## MgMn3Mo4O16 [No. 12]
r²SCAN+U results
largest site-resolved magnetic moment: 4.18 μB
volume magnetization μ0M: 0.00 T
energy of the lowest non-ferromagnetic order relative to the ferromagnetic state: -5 meV per magnetic atom

## Al2O3 glass, Ir on the Al site (IrAl)
hybrid DFT (HSE06) results
remark: this method failed its lab check; a learned potential made the glass
σ of ε(+2/+1) − E_VBM over sites: 0.38 eV
σ of ε(+1/0) − E_VBM over sites: 0.15 eV
σ of ε(0/-1) − E_VBM over sites: 0.28 eV
σ of ε(-1/-2) − E_VBM over sites: 0.38 eV
σ of ε(0/-2) − E_VBM over sites: 0.16 eV

## K3V(O2)4 [No. 121]
DFT (r2SCAN) results
bulk-to-shear modulus ratio: 2.01
longitudinal speed of sound: 4.80 km/s
transverse elastic wave velocity vt: 2.62 km/s
average acoustic velocity: 2.93 km/s
Debye characteristic temperature: 360 K
κL,min: 0.95 W/m·K

## TiNi6Si [No. 123]
DFT (r2SCAN) results
average volume per atom: 10.9 Å^3/atom

## amorphous Si59Al41 oxynitride with 47% N
r²SCAN+rVV10 results
remark: a learned potential made the glass
mass density ρm: 2.931 g/cm3
Young's modulus (Y): 177.700 GPa
average coordination number of the cations: 4.138
mean bond length ⟨d⟩: 1.761 Å
energy of formation from the elements: -2.093 eV atom⁻¹

## LaScIn2O6 [No. 148], under uniaxial strain of +1.6% in the [11-20] direction
DFT-PBEsol results
lowest zone-center optical phonon frequency (negative if imaginary): 103.5 1/cm
ε∞ (isotropic average): 4.271
directionally averaged long-wavelength refractive index: 2.067

## ScTiFe4 [F-43m]
DFT (r2SCAN) results
scandium 3d density of states at the Fermi energy per eV per scandium atom: 0.25
titanium 3d density of states at the Fermi energy per eV per titanium atom: 0.31
iron 3d density of states at the Fermi energy per eV per iron atom: 0.34

## HfZrTiNi4As4 [No. 6]
DFT (r2SCAN) results
G-modulus: 73.7 GPa
Young's modulus (Y): 189 GPa
transverse contraction ratio: 0.29
mass per unit volume: 8.35 g/cm3
K: 147 GPa
AU: 0.09